DFT results

r2SCAN+rVV10 predicts that BaCaMgP2 (No. 36) (at 600 kelvin) has a median free path (heat carriers) of 15 nm, a median speed (heat carriers) of 2.5 km/s and a median lifetime (heat carriers) of 6.1 ps.
r2SCAN+rVV10 gives LaOI (P4/nmm) (at 300 K) a median free path (heat carriers) of 32 nm, a median speed (heat carriers) of 2.1 km/s and a median lifetime (heat carriers) of 15 ps.
r2SCAN+rVV10 gives InSe3 (P1) (at 600 K) a median free path (heat carriers) of 6.7 nm, a median speed (heat carriers) of 1.5 km/s and a median lifetime (heat carriers) of 3.9 ps.
DFT (r2SCAN) gives CeHf3O8 (No. 2) (at 600 kelvin) a median free path (heat carriers) of 5.0 nm, a median speed (heat carriers) of 2.4 km/s and a median lifetime (heat carriers) of 2.1 ps.
r2SCAN+rVV10 gives Sr2TeI2 (P-3m1) (at 300 K) a median free path (heat carriers) of 25 nm, a median speed (heat carriers) of 1.3 km/s and a median lifetime (heat carriers) of 17 ps.
r2SCAN+rVV10 gives Ca2CdAs2 (Cmc21) (at 300 K) a median free path (heat carriers) of 36 nm, a median speed (heat carriers) of 2.3 km/s and a median lifetime (heat carriers) of 12 ps.
DFT (r2SCAN) gives Ta2NiRuSn2 (No. 122) (at 600 kelvin) a median free path (heat carriers) of 45 nm, a median speed (heat carriers) of 2.6 km/s and a median lifetime (heat carriers) of 14 ps.
r2SCAN+rVV10 gives Cu2BeSnTe4 (No. 82) (at 300 kelvin) a median free path (heat carriers) of 130 nm, a median speed (heat carriers) of 1.9 km/s and a median lifetime (heat carriers) of 59 ps.
DFT (r2SCAN) gives ErNbO4 (No. 15) (at 300 kelvin) a median free path (heat carriers) of 21 nm, a median speed (heat carriers) of 2.9 km/s and a median lifetime (heat carriers) of 6.1 ps.
DFT (r2SCAN) predicts that Ba2ScGaO5 (No. 74) (at 300 kelvin) has a median free path (heat carriers) of 25 nm, a median speed (heat carriers) of 2.8 km/s and a median lifetime (heat carriers) of 7.4 ps.
DFT (r2SCAN) predicts that Ca6ZrS8 (No. 225) (at 600 kelvin) has a median free path (heat carriers) of 17 nm, a median speed (heat carriers) of 3.1 km/s and a median lifetime (heat carriers) of 4.9 ps.
DFT (r2SCAN) gives Y2MnS4 (No. 227) (at 600 kelvin) a median free path (heat carriers) of 60 nm, a median speed (heat carriers) of 2.6 km/s and a median lifetime (heat carriers) of 24 ps.
DFT (r2SCAN) gives CuMnAsS4 (No. 74) (at 300 kelvin) a median free path (heat carriers) of 40 nm, a median speed (heat carriers) of 2.7 km/s and a median lifetime (heat carriers) of 13 ps.
DFT (r2SCAN) gives SrSb2O6 (P63/mcm) (at 600 K) a median free path (heat carriers) of 20 nm, a median speed (heat carriers) of 2.9 km/s and a median lifetime (heat carriers) of 7.3 ps.
DFT (r2SCAN) gives marcasite-type OsAs2 (at 300 kelvin) a median free path (heat carriers) of 61 nm, a median speed (heat carriers) of 2.8 km/s and a median lifetime (heat carriers) of 22 ps.
DFT (r2SCAN) predicts that In2AlP3 (No. 119) (at 300 kelvin) has a median free path (heat carriers) of 530 nm, a median speed (heat carriers) of 2.8 km/s and a median lifetime (heat carriers) of 180 ps.
r2SCAN+rVV10 predicts that Sr5As2P6 (No. 12) (at 600 kelvin) has a median free path (heat carriers) of 21 nm, a median speed (heat carriers) of 2.5 km/s and a median lifetime (heat carriers) of 6.5 ps.
r2SCAN+U gives Sr3CaMnO6 (No. 167) (at 600 kelvin) a median free path (heat carriers) of 14 nm, a median speed (heat carriers) of 3.4 km/s and a median lifetime (heat carriers) of 3.3 ps.
r2SCAN+rVV10 predicts that Ba2CrS3 (No. 62) (at 300 kelvin) has a median free path (heat carriers) of 24 nm, a median speed (heat carriers) of 2.0 km/s and a median lifetime (heat carriers) of 11 ps.
r2SCAN+rVV10 gives K2ZnTe2 (No. 72) (at 300 kelvin) a median free path (heat carriers) of 19 nm, a median speed (heat carriers) of 1.4 km/s and a median lifetime (heat carriers) of 10 ps.
DFT (r2SCAN) gives CuSO4 (No. 15) (at 300 kelvin) a median free path (heat carriers) of 32 nm, a median speed (heat carriers) of 2.9 km/s and a median lifetime (heat carriers) of 9.7 ps.
DFT (r2SCAN) predicts that LuWO4Cl (No. 2) (at 600 kelvin) has a median free path (heat carriers) of 10 nm, a median speed (heat carriers) of 2.2 km/s and a median lifetime (heat carriers) of 4.0 ps.